According to r2SCAN, VSbO5 (C2/c, No. 15) has a lowest optical phonon at the zone centre (negative if imaginary) of 25.09 cm⁻¹.

At the r2SCAN+rVV10 with HSE06 band edges level, H_i in Ag2HgSnTe2S2 (C2, No. 5) shows a transition level above valence band (+1/0) of 0.65 eV and a transition level below conduction band (+1/0) of 0.01 eV.

According to mBEEF, Ba2OsBiO6 (R-3, No. 148) (P = 6 GPa) (remark: not the ground state) has a volume of 14.8 Å³/atom.

At the r2SCAN+rVV10 level, C4H10Cu2I2N2 (C2/c, No. 15) shows an electron density of states mass of 0.91 m_e, an effective density of conduction states at 300 K of 2.2e+19 per cm³, a distance to the next conduction band of 0.59 eV, a hole mass of 3.2 m_e, a hole density of states mass of 3.0 m_e and an effective density of valence states at 300 K of 1.3e+20 per cm³.